## Hf$_2$ZrIrAu$_2$Al$_3$ [Amm2, No. 38]
r2SCAN meta-GGA results
mean atoms-in-molecules (AIM) charge on Hf: 1.74 e
mean atoms-in-molecules (AIM) charge on Zr: 1.69 e
mean atoms-in-molecules (AIM) charge on Ir: -4.24 e
mean atoms-in-molecules (AIM) charge on Au: -2.99 e
mean atoms-in-molecules (AIM) charge on Al: 1.68 e

## BaNd$_2$S$_4$ [Pnma, No. 62]
r²SCAN+rVV10 results
mean atoms-in-molecules (AIM) charge on Ba: 1.48 e
mean atoms-in-molecules (AIM) charge on Nd: 1.96 e
mean atoms-in-molecules (AIM) charge on S: -1.35 e